Calculations on cubic Ca₄O₃S in #221 with DFT (PBE) (remark: doubtful: it includes the strain energy of another functional's geometry) yield an E_mix (ref. CaO and CaS, both Fm-3m) of 237.1 meV/atom.